Calculated properties

Ag2MgGaTe4 (I-4, no. 82) by r²SCAN+rVV10 => ε_2^inter(0.5 eV) 13, ε_2^inter(0.75 eV) 8.2, ε_2^inter(1 eV) 3.8, ε_2^inter(1.25 eV) 2.6, ε_2^inter(1.5 eV) 1.3, ε_2^inter(2 eV) 1.0